First-principles data

Within PBEsol, Cs2PdI6 [Fm-3m] is found to have a conventional cell volume of 1398 Å³ and a number of atoms in the cell of 36.
MoOF2 [Imma] was studied in r2SCAN+U, where its unit cell volume (32 atoms) equals 522.6 Å³.
cubic perovskite BaRuO3 [Pm-3m] was studied in r2SCAN, where its conventional cell volume (Z = 1) equals 64.70 Å³ and its volume per atom equals 12.94 Å³.
the indium chromium oxide In3CrO6 [Ia-3] was studied in r2SCAN+U, where its unit cell volume equals 983.2 Å³ and its number of formula units Z equals 8.
Zn2AuCuRh2Ge [Imm2] was studied in r2SCAN, where its unit cell volume (Z = 2) equals 193.2 Å³.
Within MACE-MPA-0 (machine-learned potential), double perovskite MoZnBa2O6 is found to have a cell volume (40 atoms) of 557.2 Å³.
Within LAK, the palladium silicide PdSi2 [Fm-3m] is found to have a unit cell volume of 196.7 Å³ and a number of atoms in the cell of 12.
Within SevenNet-0 (machine-learned potential), lanthanum scandium oxide (LaScO3) [P3m1] is found to have a cell volume of 71.29 Å³, a number of formula units Z of 1 and a volume per atom of 14.26 Å³.
HgClI [P2_1/m] was studied in rev-vdW-DF2, where its cell volume V (6 atoms) equals 206.3 Å³.
Within PBEsol, the hafnium zirconium tungsten nitride HfZr4WN6 [Pm] is found to have a unit-cell volume of 136.5 Å³, a number of formula units Z of 1 and a volume per atom of 11.37 Å³.
Within r2SCAN, Ba(O2)2 [C2/c] is found to have a conventional cell volume (20 atoms) of 289.0 Å³.
Within r2SCAN, KLiWO4 [Cc] is found to have a unit cell volume (Z = 4) of 476.8 Å³ and a volume per atom of 17.03 Å³.